Simulation summary

Compound & Space group & Method & Result \\
\hline
LaSrBrF$_{4}$ & R3m & r2SCAN+D3 & volume of the conventional unit cell (hexagonal axes, Z = 3) 370.9 Å³; volume per atom 17.66 Å³ \\
NiVF4 & P21/c & r2SCAN+U & volume of the conventional unit cell (Z = 2) 141.5 Å³ \\
thallium copper oxide TlCu$_{3}$O$_{2}$ & P2 & r2SCAN & volume of the conventional unit cell (Z = 2) 193.2 Å³ \\
CTe2 & Pbcn & r2SCAN+rVV10 & volume of the conventional unit cell (12 atoms) 409.3 Å³ \\